formula, symmetry, functional, result
MnGeP2, I-42d, PBE, unit-cell volume 325.3 Å³; number of atoms in the cell 16; volume per atom 20.33 Å³
CsK2OsO4, I-4m2, PBEsol, unit cell volume (Z = 2) 311.0 Å³